Computed values

According to r²SCAN, ZrFe4Ge6 in I-42m, no. 121 has a 11 component of the elastic stiffness tensor in Voigt notation of 265 GPa, a 12 component of the elastic stiffness tensor in Voigt notation of 31.5 GPa, a 13 component of the elastic stiffness tensor in Voigt notation of 66.6 GPa, a 33 component of the elastic stiffness tensor in Voigt notation of 232 GPa, a 44 component of the elastic stiffness tensor in Voigt notation of 90.7 GPa and a 66 component of the elastic stiffness tensor in Voigt notation of 70.0 GPa.
According to r²SCAN+U, Sr2Ni(SeO3)2Cl2 in P21/c, no. 14 has a 11 component of the elastic stiffness tensor in Voigt notation of 124 GPa, a 12 component of the elastic stiffness tensor in Voigt notation of 40.4 GPa, a 13 component of the elastic stiffness tensor in Voigt notation of 44.4 GPa, a 22 component of the elastic stiffness tensor in Voigt notation of 85.8 GPa, a 23 component of the elastic stiffness tensor in Voigt notation of 46.3 GPa and a 33 component of the elastic stiffness tensor in Voigt notation of 73.4 GPa.
At the r²SCAN level, La2FeAgN in P4/mmm, no. 123 shows a 11 component of the elastic stiffness tensor in Voigt notation of 147 GPa, a 12 component of the elastic stiffness tensor in Voigt notation of 47.9 GPa, a 13 component of the elastic stiffness tensor in Voigt notation of 45.7 GPa, a 33 component of the elastic stiffness tensor in Voigt notation of 219 GPa, a 44 component of the elastic stiffness tensor in Voigt notation of 33.8 GPa and a 66 component of the elastic stiffness tensor in Voigt notation of 20.2 GPa.
At the r²SCAN+rVV10 level, C20H18N4 in P-1, no. 2 shows a 45 component of the elastic stiffness tensor in Voigt notation of 4.1 GPa, a 46 component of the elastic stiffness tensor in Voigt notation of 3.6 GPa and a 56 component of the elastic stiffness tensor in Voigt notation of 2.4 GPa.